DFT results

With DFT-r2SCAN, we obtain for the (101) Cu$_2$YSi$_2$ surface (I4/mmm) (Y-terminated, with Cu beneath and, on the other side, Cu-terminated, with Si beneath) a surface energy γ̄ (mean of top and bottom surfaces) of 1.78 J/m^2 and an average tensile surface stress (τ$_{11}$ + τ$_{22}$)/2 of 0.8 N/m. With DFT-r2SCAN, we obtain for the (001) Al$_{10}$Ru$_2$Gd surface (Cmcm) (Al-terminated, with Al and Ru$_2$Al$_2$ beneath and, on the other side, GdAl$_4$-terminated, with Al beneath) a surface energy γ̄ (mean of top and bottom surfaces) of 1.40 J/m^2 and an average tensile surface stress (τ$_{11}$ + τ$_{22}$)/2 of 2.0 N/m. Calculations on the (001) ordered AgAlTe$_{0.5}$Se$_{1.5}$ surface (C2) (Se-terminated, with Al beneath and, on the other side, Ag-terminated, with Te beneath) with r2SCAN+rVV10 yield a surface energy γ̄ (mean of top and bottom surfaces) of 0.47 J/m^2 and an average tensile surface stress (τ$_{11}$ + τ$_{22}$)/2 of 0.3 N/m. With DFT-r2SCAN, we obtain for the (100) Ga$_4$Ni$_4$Ca$_3$ surface (I$\bar{4}$3m) (terminated by half a layer of Ca, with 2 Ni beneath) a surface energy γ̄ (mean of top and bottom surfaces) of 1.39 J/m^2 and an average tensile surface stress (τ$_{11}$ + τ$_{22}$)/2 of 0.7 N/m. With r2SCAN+rVV10, we obtain for the (110) HgAg$_2$GeTe$_3$S surface (Cm) (terminated by half a layer of Te, with Hg beneath and, on the other side, terminated by half a layer of Te, with Ag beneath) a surface energy γ̄ (mean of top and bottom surfaces) of 0.47 J/m^2 and an average tensile surface stress (τ$_{11}$ + τ$_{22}$)/2 of 0.1 N/m. Calculations on the (0001) surface of Hf2Ta2Al3 (P6/mmm) (ending in Ta over 2 Hf and, on the other side, ending in 3 Al over Ta) with DFT-r2SCAN yield a surface energy γ̄ (mean of top and bottom surfaces) of 2.30 J/m^2 and an average tensile surface stress (τ$_{11}$ + τ$_{22}$)/2 of 2.5 N/m. Calculations on the (001) InZr$_6$Sc surface (P4/mmm) (terminated by 2 Zr, with ZrIn beneath and, on the other side, ScZr-terminated, with 2 Zr beneath) with DFT-r2SCAN yield a surface energy γ̄ (mean of top and bottom surfaces) of 1.56 J/m^2 and an average tensile surface stress (τ$_{11}$ + τ$_{22}$)/2 of 1.6 N/m. With DFT-r2SCAN, we obtain for the (001) CaP$_4$ surface (P2$_1$/c) (terminated by half a layer of P, with Ca beneath and, on the other side, terminated by half a layer of P, with P and P beneath) a surface energy γ̄ (mean of top and bottom surfaces) of 0.84 J/m^2 and an average tensile surface stress (τ$_{11}$ + τ$_{22}$)/2 of 0.3 N/m. Calculations on the (001) surface of BaZnBi2 (I4/mmm) (ending in half a plane of Ba over Bi and, on the other side, ending in half a plane of Ba over 2 Bi) with r2SCAN+rVV10 yield a surface energy γ̄ (mean of top and bottom surfaces) of 0.73 J/m^2 and an average tensile surface stress (τ$_{11}$ + τ$_{22}$)/2 of 0.1 N/m. With DFT-r2SCAN, we obtain for the (010) W$_3$TeO$_{12}$ surface (P1) (O-terminated, with 2 O beneath and, on the other side, O-terminated, with TeO$_2$ beneath) a surface energy γ̄ (mean of top and bottom surfaces) of 1.42 J/m^2 and an average tensile surface stress (τ$_{11}$ + τ$_{22}$)/2 of -1.3 N/m. With DFT-r2SCAN, we obtain for the (110) InNi$_2$La$_2$ surface (P4/mbm) (terminated by half a layer of La, with 2 In beneath and, on the other side, terminated by half a layer of La, with Ni beneath) a surface energy γ̄ (mean of top and bottom surfaces) of 1.08 J/m^2 and an average tensile surface stress (τ$_{11}$ + τ$_{22}$)/2 of 0.9 N/m. Calculations on the (001) Al$_4$Co$_5$Mn surface (P4/mmm) (Co-terminated, with Mn beneath and, on the other side, Al-terminated, with Co beneath) with DFT-r2SCAN yield a surface energy γ̄ (mean of top and bottom surfaces) of 2.65 J/m^2 and an average tensile surface stress (τ$_{11}$ + τ$_{22}$)/2 of 3.2 N/m.